DFT results

r2SCAN run on Ca₂Pt₇GaAs₃ (I4̄m2) finished: 5d orbital population per Pt atom (occupied states) = 9.0, occupied Pt 5d band centre relative to EF = -3.64 eV, 4s orbital population per Ga atom (occupied states) = 1.3, occupied Ga 4s band centre relative to EF = -7.29 eV, 4p orbital population per Ga atom (occupied states) = 2.2, occupied Ga 4p band centre relative to EF = -4.92 eV
r2SCAN+rVV10 run on Y₄SiSbTe₂ (P2/m) finished: 5p orbital population per Sb atom (occupied states) = 3.9, occupied Sb 5p band centre relative to EF = -2.86 eV, 5s orbital population per Te atom (occupied states) = 1.6, occupied Te 5s band centre relative to EF = -12.35 eV, 5p orbital population per Te atom (occupied states) = 4.6, occupied Te 5p band centre relative to EF = -4.00 eV
r2SCAN run on Cs₂Li₃GaO₄ (Ibam) finished: 5p orbital population per Cs atom (occupied states) = 5.9, DOS-weighted average of E − E_VBM over occupied Cs 5p states = -7.52 eV, 4s orbital population per Ga atom (occupied states) = 0.5, DOS-weighted average of E − E_VBM over occupied Ga 4s states = -4.26 eV, 4p orbital population per Ga atom (occupied states) = 0.9, DOS-weighted average of E − E_VBM over occupied Ga 4p states = -2.25 eV
r2SCAN run on K2CeCdO4 (P2/m) finished: 4d orbital population per Cd atom (occupied states) = 10, DOS-weighted average of E − E_VBM over occupied Cd 4d states = -6.41 eV, 2p orbital population per O atom (occupied states) = 5.0, DOS-weighted average of E − E_VBM over occupied O 2p states = -1.39 eV
r2SCAN run on CuCoTe4 (C2/m) finished: 5p orbital population per Te atom (occupied states) = 4.2, occupied Te 5p band centre relative to EF = -3.44 eV
r2SCAN run on La2Ni7Al3 (P2/m) finished: 3p orbital population per Al atom (occupied states) = 2.4, occupied Al 3p band centre relative to EF = -3.38 eV
r2SCAN+rVV10 run on C₄H₃BrN₂O (P2₁/c) finished: 2p orbital population per C atom (occupied states) = 2.3, DOS-weighted average of E − E_VBM over occupied C 2p states = -5.85 eV, 1s orbital population per H atom (occupied states) = 0.6, DOS-weighted average of E − E_VBM over occupied H 1s states = -6.78 eV, 2p orbital population per O atom (occupied states) = 4.7, DOS-weighted average of E − E_VBM over occupied O 2p states = -3.02 eV
r2SCAN run on La₂Pd₃AuZn₄ (P4̄m2) finished: 5d orbital population per Au atom (occupied states) = 9.7, occupied Au 5d band centre relative to EF = -5.03 eV, 3d orbital population per Zn atom (occupied states) = 10, occupied Zn 3d band centre relative to EF = -7.40 eV
r2SCAN+U run on Ba3MnTi2O8 (P-3m1) finished: 5p orbital population per Ba atom (occupied states) = 5.9, DOS-weighted average of E − E_VBM over occupied Ba 5p states = -11.61 eV, 3d orbital population per Mn atom (occupied states) = 5.2, DOS-weighted average of E − E_VBM over occupied Mn 3d states = -2.13 eV, 3d orbital population per Ti atom (occupied states) = 2.1, DOS-weighted average of E − E_VBM over occupied Ti 3d states = -3.22 eV
r2SCAN+rVV10 run on Tl2ScGaI6 (R3) finished: 4p orbital population per Ga atom (occupied states) = 1.1, 5p orbital population per I atom (occupied states) = 5.3, DOS-weighted average of E − E_VBM over occupied I 5p states = -1.96 eV
r2SCAN run on LaRhCuAl₂ (P4/nmm) finished: 3d orbital population per Cu atom (occupied states) = 9.7, occupied Cu 3d band centre relative to EF = -3.46 eV, 3p orbital population per Al atom (occupied states) = 2.2, occupied Al 3p band centre relative to EF = -2.73 eV
r2SCAN run on Hf₂ZrTiN (P4/mmm) finished: 5d orbital population per Hf atom (occupied states) = 2.9, occupied Hf 5d band centre relative to EF = -1.85 eV, 4d orbital population per Zr atom (occupied states) = 3.0, occupied Zr 4d band centre relative to EF = -1.71 eV, 3d orbital population per Ti atom (occupied states) = 2.7, occupied Ti 3d band centre relative to EF = -0.90 eV
r2SCAN+rVV10 run on C₉H₁₆N₂O₆ (Cc) finished: 2p orbital population per C atom (occupied states) = 2.6, DOS-weighted average of E − E_VBM over occupied C 2p states = -4.52 eV, 1s orbital population per H atom (occupied states) = 0.6, DOS-weighted average of E − E_VBM over occupied H 1s states = -5.25 eV, 2p orbital population per O atom (occupied states) = 4.7, DOS-weighted average of E − E_VBM over occupied O 2p states = -3.17 eV
r2SCAN+rVV10 run on CsGaAl2Cl8 (R-3) finished: 3p orbital population per Cl atom (occupied states) = 5.5, DOS-weighted average of E − E_VBM over occupied Cl 3p states = -2.18 eV
r2SCAN run on Sc₄OsHg₃ (P4/mmm) finished: 3d orbital population per Sc atom (occupied states) = 2.0, occupied Sc 3d band centre relative to EF = -1.88 eV, 5d orbital population per Os atom (occupied states) = 7.2, occupied Os 5d band centre relative to EF = -2.17 eV, 5d orbital population per Hg atom (occupied states) = 9.9, occupied Hg 5d band centre relative to EF = -7.86 eV
r2SCAN run on AcGeF7 (P21/m) finished: 6d orbital population per Ac atom (occupied states) = 0.8, DOS-weighted average of E − E_VBM over occupied Ac 6d states = -2.05 eV, 5f orbital population per Ac atom (occupied states) = 0.3, DOS-weighted average of E − E_VBM over occupied Ac 5f states = -1.45 eV, 4s orbital population per Ge atom (occupied states) = 0.5, DOS-weighted average of E − E_VBM over occupied Ge 4s states = -6.43 eV
r2SCAN run on Tm₃Pt₂Ga₉ (Immm) finished: 5d orbital population per Tm atom (occupied states) = 2.2, occupied Tm 5d band centre relative to EF = -2.82 eV, 5d orbital population per Pt atom (occupied states) = 8.9, occupied Pt 5d band centre relative to EF = -4.03 eV, 4s orbital population per Ga atom (occupied states) = 1.0, occupied Ga 4s band centre relative to EF = -7.19 eV
r2SCAN+rVV10 run on Ba₆IrS₂Br₃ (C2/m) finished: 5p orbital population per Ba atom (occupied states) = 5.9, occupied Ba 5p band centre relative to EF = -14.70 eV, 5d orbital population per Ir atom (occupied states) = 8.8, occupied Ir 5d band centre relative to EF = -2.35 eV, 3p orbital population per S atom (occupied states) = 5.4, occupied S 3p band centre relative to EF = -4.05 eV
r2SCAN run on Y₂NiIn₃ (Pmm2) finished: 4d orbital population per Y atom (occupied states) = 2.1, occupied Y 4d band centre relative to EF = -2.15 eV, 3d orbital population per Ni atom (occupied states) = 8.9, occupied Ni 3d band centre relative to EF = -1.57 eV, 5s orbital population per In atom (occupied states) = 1.1, occupied In 5s band centre relative to EF = -6.19 eV
r2SCAN run on CsPd(SO₄)₂ (P1̄) finished: 2p orbital population per O atom (occupied states) = 4.8, DOS-weighted average of E − E_VBM over occupied O 2p states = -3.23 eV
r2SCAN run on NiPdAgIn (F4̄3m) finished: 5s orbital population per In atom (occupied states) = 1.2, occupied In 5s band centre relative to EF = -6.34 eV, 5p orbital population per In atom (occupied states) = 2.4, occupied In 5p band centre relative to EF = -3.50 eV
r2SCAN run on Mg₃Pd₂AuIn₃ (P6̄2m) finished: 4d orbital population per Pd atom (occupied states) = 9.5, occupied Pd 4d band centre relative to EF = -3.26 eV, 5d orbital population per Au atom (occupied states) = 9.7, occupied Au 5d band centre relative to EF = -5.45 eV, 5s orbital population per In atom (occupied states) = 1.3, occupied In 5s band centre relative to EF = -5.92 eV
r2SCAN run on Pd₂AuGa₂ (P4/mbm) finished: 4p orbital population per Ga atom (occupied states) = 2.2, occupied Ga 4p band centre relative to EF = -3.99 eV
r2SCAN run on MgCoZn₁₂ (C2/m) finished: 3d orbital population per Co atom (occupied states) = 8.3, occupied Co 3d band centre relative to EF = -1.49 eV, 3d orbital population per Zn atom (occupied states) = 10, occupied Zn 3d band centre relative to EF = -7.85 eV
r2SCAN+rVV10 run on Ba₃PbI₂ (C2/c) finished: 5p orbital population per Ba atom (occupied states) = 6.0, occupied Ba 5p band centre relative to EF = -14.43 eV, 6s orbital population per Pb atom (occupied states) = 1.8, occupied Pb 6s band centre relative to EF = -7.57 eV, 6p orbital population per Pb atom (occupied states) = 4.5, occupied Pb 6p band centre relative to EF = -0.66 eV
r2SCAN run on Nb6WSn (Pm-3) finished: 4d orbital population per Nb atom (occupied states) = 4.3, occupied Nb 4d band centre relative to EF = -1.99 eV, 5d orbital population per W atom (occupied states) = 4.8, occupied W 5d band centre relative to EF = -2.05 eV, 5s orbital population per Sn atom (occupied states) = 1.2, occupied Sn 5s band centre relative to EF = -8.60 eV
r2SCAN+U run on Ce₄RhBr₅ (C2/m) finished: 5d orbital population per Ce atom (occupied states) = 1.9, occupied Ce 5d band centre relative to EF = -2.79 eV, 4f orbital population per Ce atom (occupied states) = 1.2, occupied Ce 4f band centre relative to EF = -1.18 eV, 4d orbital population per Rh atom (occupied states) = 8.3, occupied Rh 4d band centre relative to EF = -2.77 eV
r2SCAN+rVV10 run on PtBi2Se (R-3m) finished: 5d orbital population per Pt atom (occupied states) = 9.1, occupied Pt 5d band centre relative to EF = -3.35 eV, 6s orbital population per Bi atom (occupied states) = 1.9, occupied Bi 6s band centre relative to EF = -10.90 eV, 6p orbital population per Bi atom (occupied states) = 2.8, occupied Bi 6p band centre relative to EF = -3.64 eV
r2SCAN run on Ti₃MoNi (Cmcm) finished: 3d orbital population per Ti atom (occupied states) = 2.9, occupied Ti 3d band centre relative to EF = -1.53 eV, 4d orbital population per Mo atom (occupied states) = 5.7, occupied Mo 4d band centre relative to EF = -1.78 eV, 3d orbital population per Ni atom (occupied states) = 8.8, occupied Ni 3d band centre relative to EF = -2.44 eV
r2SCAN run on HfZrTiNiPd₃As₄ (Pm) finished: 5d orbital population per Hf atom (occupied states) = 3.0, occupied Hf 5d band centre relative to EF = -3.17 eV, 4d orbital population per Zr atom (occupied states) = 3.1, occupied Zr 4d band centre relative to EF = -2.99 eV, 3d orbital population per Ti atom (occupied states) = 2.9, occupied Ti 3d band centre relative to EF = -2.28 eV
r2SCAN+rVV10 run on Cr2Te2ICl (Pmm2) finished: 3d orbital population per Cr atom (occupied states) = 4.8, occupied Cr 3d band centre relative to EF = -2.26 eV, 5s orbital population per Te atom (occupied states) = 1.8, occupied Te 5s band centre relative to EF = -11.18 eV, 5p orbital population per Te atom (occupied states) = 4.4, occupied Te 5p band centre relative to EF = -2.77 eV
r2SCAN run on Na₃Ag₂HP₄O₁₄ (P1̄) finished: 4d orbital population per Ag atom (occupied states) = 9.4, DOS-weighted average of E − E_VBM over occupied Ag 4d states = -2.75 eV, 1s orbital population per H atom (occupied states) = 0.4, DOS-weighted average of E − E_VBM over occupied H 1s states = -8.02 eV, 3p orbital population per P atom (occupied states) = 1.1, DOS-weighted average of E − E_VBM over occupied P 3p states = -5.63 eV